r2SCAN+U gives As1 Cr1 O6 V1 (P4<sub>2</sub>nm) (at T = 600 K) a median mean free path of heat carriers of 34 nm, a median v<sub>g</sub> (heat carriers) of 4.8 km s⁻¹ and a median heat-carrier lifetime of 5.6 ps.